Calculated properties

## Ag2ZnGeS4 [I-42m]
HSE12s results
volume of the unit cell: 348.5 Å³
number of atoms in the cell: 16

## Ca2ZrO4 [Pbam]
HSE06 results
volume of the unit cell (14 atoms): 185.1 Å³
volume per atom: 13.22 Å³

## WTaCSi [R3m]
SevenNet-l3i5 (machine-learned potential) results
volume of the unit cell (hexagonal axes): 161.9 Å³
number of formula units Z: 3

## orthorhombic tridymite (SiO2) [C2221]
PET-OMat-S (machine-learned potential) results
volume of the unit cell: 374.8 Å³
number of atoms in the cell: 24

## orthorhombic O5 Ta1 V1 [No. 26]
PET-OMAD-S+D3(BJ) (machine-learned potential) results
volume of the unit cell (Z = 2): 207.6 Å³

## Ba4AgGe [C2/c]
r²SCAN results
volume of the unit cell (24 atoms): 1044 Å³
volume per atom: 43.49 Å³

## hexagonal Mn2 Nb1 Rh3 [No. 187]
r²SCAN results
volume of the unit cell: 87.54 Å³
number of formula units Z: 1
volume per atom: 14.59 Å³

## rhombohedral Al2 N1 P1 [No. 160]
HSE06 results
volume of the unit cell (hexagonal axes): 179.2 Å³
number of atoms in the cell: 12
volume per atom: 14.93 Å³

## trigonal Cs3 H1 O3 Sn2 [No. 164]
vdW-DF3-opt2 results
volume of the unit cell: 255.0 Å³
number of atoms in the cell: 9

## orthorhombic Ca1 Ga2 S2 Se2 [No. 66]
r²SCAN results
volume of the unit cell: 670.3 Å³
number of formula units Z: 4

## BaSrAu3Ge4As [Pmm2]
r2SCAN+SOC results
volume of the unit cell (Z = 1): 222.8 Å³
volume per atom: 22.28 Å³

## tetragonal O4 Pb1 Si1 [No. 82]
PBEsol results
volume of the unit cell (12 atoms): 217.3 Å³
volume per atom: 18.11 Å³